Formula	Symmetry	System	Theory	Result
Sc4As3S	Cmmm	-1% biaxial strain in the (001) plane	r2SCAN	lowest ω_opt(Γ) (< 0 if imaginary) 118.1 1/cm
K2ZnGeBr6	R3, rhombohedral	-	r²SCAN+rVV10	E_hull 60 meV/atom; cohesive energy E_c 2.88 eV/atom; density 3.43 g/cm³